Calculated properties

Y$_3$RhIn$_3$Ge$_2$ (space group #189) was studied in r²SCAN, where its states at the Fermi level per eV per atom of its element (Y 4d) equals 0.44, its states at the Fermi level per eV per atom of its element (Rh 4d) equals 0.21, its states at the Fermi level per eV per atom of its element (In 5s) equals 0.012, its states at the Fermi level per eV per atom of its element (In 5p) equals 0.14, its states at the Fermi level per eV per atom of its element (Ge 4s) equals 0.015 and its states at the Fermi level per eV per atom of its element (Ge 4p) equals 0.068.
Hf2ZnIn (space group I4/mmm) was studied in r²SCAN, where its states at the Fermi level per eV per atom of its element (Hf 5d) equals 1.11, its states at the Fermi level per eV per atom of its element (Zn 3d) equals 0.016, its states at the Fermi level per eV per atom of its element (In 5s) equals 0.012 and its states at the Fermi level per eV per atom of its element (In 5p) equals 0.29.